When Sc2Ni2Ga3 (C2/m, no. 12) is calculated with r²SCAN, the cell volume V is 217.0 Å³, the number of formula units Z is 2 and the volume per atom is 15.50 Å³. We ran EAM (force field) on TaNi3 (Pmmn) and found that its unit-cell volume (Z = 2) is 95.46 Å³. We ran MACE-MPA-0+D3(BJ) (machine-learned potential) on SrCaSb2O4Cl2 (Amm2) and found that its cell volume V is 362.4 Å³ and its number of atoms in the cell is 20. When Lu2Zr2Se7 (Fd-3m, no. 227) is calculated with LDA, the unit-cell volume (88 atoms) is 2215 Å³. We ran LDA on ZnHg2STe2 (P3m1, no. 156) and found that its unit cell volume (6 atoms) is 170.4 Å³. We ran rVV10 on CdSb4Te7 (P-3m1, no. 164) and found that its cell volume is 399.5 Å³, its number of atoms in the cell is 12 and its volume per atom is 33.29 Å³. When distrontium silicate (Sr2SiO4) (P2_1/m, no. 11) is calculated with SevenNet-l3i5 (machine-learned potential), the unit cell volume is 215.0 Å³ and the number of formula units Z is 2. When γ-CuBr (F-43m) is calculated with HSEsol, the unit cell volume is 178.3 Å³, the number of formula units Z is 4 and the volume per atom is 22.29 Å³. When Zr2Sn3Se10 (C2/m, no. 12) is calculated with r2SCAN+D3(BJ), the unit cell volume (30 atoms) is 786.8 Å³. We ran MACE-MPA-0 (machine-learned potential) on Sr2TiRuO6 (P4/mcc, no. 124) and found that its unit cell volume is 248.6 Å³, its number of atoms in the cell is 20 and its volume per atom is 12.43 Å³. When AsSeI (P2_1/c, no. 14) is calculated with revPBE+D3, the cell volume V is 325.1 Å³, the number of atoms in the cell is 12 and the volume per atom is 27.09 Å³. When EuAgBi (P63mc) is calculated with r²SCAN, the unit cell volume (6 atoms) is 168.0 Å³ and the volume per atom is 28.00 Å³. We ran PET-OMat-S (machine-learned potential) on Cu3In3N2Bi2 (P4mm, no. 99) and found that its unit cell volume (Z = 1) is 197.9 Å³. We ran revPBE on Ag5CuGaSn (Pmm2, no. 25) and found that its conventional cell volume is 147.1 Å³ and its number of formula units Z is 1. We ran r²SCAN on DyNi4B (P6/mmm) and found that its volume of the conventional unit cell (12 atoms) is 144.8 Å³. When Ge4Se7F2 (C2, no. 5) is calculated with HSE06+D3, the volume of the conventional unit cell (26 atoms) is 640.4 Å³.